{"formula": "tetragonal Mg1 Se4 Si1 Tl2", "sg": "I-42m, No. 121", "xc": "HSE06", "volume of the conventional unit cell [Å³]": 435.2, "number of formula units Z": 2}
{"formula": "triclinic MgSnS3 (magnesium tin sulfide)", "sg": "P1, No. 1", "xc": "AM05", "volume of the conventional unit cell [Å³]": 223.3, "number of atoms in the cell": 10}